With DFT-HSE06, we obtain for a Bi interstitial in Bi₆WO₁₂ (space group R-3) an ε(+3/+1) − Ev of 2.02 eV, an Ec − ε(+3/+1) of 1.31 eV, an ε(+1/-1) − Ev of 2.36 eV and an Ec − ε(+1/-1) of 0.97 eV. With DFT-HSE06, we obtain for a Cl atom occupying an O lattice site in C₁₀H₆N₂O₄ (space group P-1) (on the 2i (0.29, 0.43, 0.92) site) an ε(+1/0) − Ev of 0.61 eV and an Ec − ε(+1/0) of 2.22 eV. Calculations on the Mg interstitial in non-crystalline Zr₃₃.₃₃O₆₆.₆₇ (mean value for the sites sampled) with DFT-HSE06 (remark: this method failed its lab check; a learned potential made the glass; the carrier often lies away from the defect) yield an ε(+2/+1) − Ev of 4.36 eV, an Ec − ε(+2/+1) of 0.85 eV, an ε(+1/0) − Ev of 4.57 eV and an Ec − ε(+1/0) of 0.64 eV. Calculations on Re on In's site in amorphous InGaZnO4 (mean over sites) with DFT-HSE06 (remark: this method failed its lab check; a learned potential made the glass; only 3 of 6 sites gave a value) yield an ε(+1/0) − Ev of 3.14 eV, an Ec − ε(+1/0) of -0.39 eV, an ε(+2/0) − Ev of 2.93 eV and an Ec − ε(+2/0) of -0.18 eV.